Task: estimate the hybrid DFT (HSE06) result for Ba2SrCa7Zn2 (I4mm).
Answer: volume of the unit cell 1002 Å³, number of atoms in the cell 24 and volume per atom 41.77 Å³

Q: What does DFT (PBE) give for V4RuNi2Ge8 (P-4m2)?
A: The volume of the unit cell is 223.7 Å³ and the number of formula units Z is 1.